First-principles data

We ran DFT-r2SCAN on BaCu$_{2}$Ge$_{2}$ (No. 129) and found that its nearest-neighbour Cu–Ge distance is 2.51 Å and its nearest-neighbour Ba–Ge distance is 3.38 Å.

We ran r²SCAN+U on K2Cu3CoF12 (P-1) and found that its nearest-neighbour Co–F distance is 1.79 Å, its nearest-neighbour Cu–F distance is 1.86 Å and its nearest-neighbour K–F distance is 2.57 Å.

We ran DFT-r2SCAN on ScZnAl (No. 74) and found that its minimum Zn–Zn interatomic distance is 2.61 Å, its nearest-neighbour Zn–Al distance is 2.63 Å and its nearest-neighbour Sc–Al distance is 3.08 Å.

When NaCuZn2Cl6 (C2/c) is calculated with r²SCAN+rVV10, the nearest-neighbour Cu–Cl distance is 2.23 Å, the nearest-neighbour Zn–Cl distance is 2.26 Å and the nearest-neighbour Na–Cl distance is 2.69 Å.

We ran DFT-r2SCAN on Sr2RhRuO6 (R-3) and found that its nearest-neighbour Ru–O distance is 1.96 Å, its nearest-neighbour Rh–O distance is 2.03 Å and its nearest-neighbour Sr–O distance is 2.47 Å.

When Mg$_{2}$Al$_{3}$Si$_{2}$ (No. 12) is calculated with DFT-r2SCAN, the minimum Si–Si interatomic distance is 2.33 Å, the nearest-neighbour Al–Si distance is 2.56 Å and the nearest-neighbour Mg–Si distance is 2.70 Å.

We ran DFT-r2SCAN on γ-TiCu and found that its minimum Cu–Cu interatomic distance is 2.54 Å and its nearest-neighbour Ti–Cu distance is 2.62 Å.

We ran DFT-r2SCAN on Ag$_{2}$HgSiS$_{4}$ (No. 31) and found that its nearest-neighbour Si–S distance is 2.13 Å, its nearest-neighbour Ag–S distance is 2.52 Å and its nearest-neighbour Hg–S distance is 2.54 Å.

We ran r²SCAN+rVV10 on C17H19ClN2Ti (P-1) and found that its nearest-neighbour H–C distance is 1.08 Å, its nearest-neighbour N–C distance is 1.16 Å, its minimum C–C interatomic distance is 1.38 Å, its nearest-neighbour N–Ti distance is 1.93 Å and its nearest-neighbour Ti–Cl distance is 2.30 Å.

When CsTlAg$_{2}$Cl$_{4}$ (No. 23) is calculated with r²SCAN+rVV10, the nearest-neighbour Ag–Cl distance is 2.39 Å, the nearest-neighbour Tl–Cl distance is 3.18 Å and the nearest-neighbour Cs–Cl distance is 3.36 Å.

When Li$_{2}$PrCoH$_{8}$ (No. 164) is calculated with DFT-r2SCAN, the nearest-neighbour Co–H distance is 1.52 Å, the nearest-neighbour Li–H distance is 2.02 Å and the nearest-neighbour Pr–H distance is 2.46 Å.

We ran r²SCAN+rVV10 on Cs$_{2}$NaInP$_{2}$ (No. 72) and found that its nearest-neighbour In–P distance is 2.64 Å, its nearest-neighbour Na–P distance is 2.94 Å and its nearest-neighbour Cs–P distance is 3.59 Å.

When Rb$_{2}$YPuS$_{4}$ (No. 10) is calculated with r²SCAN+rVV10, the nearest-neighbour Y–S distance is 2.76 Å, the nearest-neighbour Pu–S distance is 2.81 Å and the nearest-neighbour Rb–S distance is 3.29 Å.

When La$_{8}$Rh$_{2}$Ir$_{3}$ (No. 12) is calculated with DFT-r2SCAN, the nearest-neighbour La–Ir distance is 2.80 Å and the nearest-neighbour La–Rh distance is 2.88 Å.

When AgSbOSe (No. 4) is calculated with DFT-r2SCAN, the nearest-neighbour Sb–O distance is 2.02 Å, the nearest-neighbour Ag–Se distance is 2.57 Å and the nearest-neighbour Sb–Se distance is 2.61 Å.

When Ge (germanium) (No. 139) is calculated with DFT-r2SCAN, the minimum Ge–Ge interatomic distance is 2.45 Å.